DFT results

| crystal | space group | method | remark | net moment [μB/formula unit] |
|---|---|---|---|---|
| Al6Cu2Fe3Ru | No. 107 | rVV10+SOC | another spin order may be lower | 1.22 |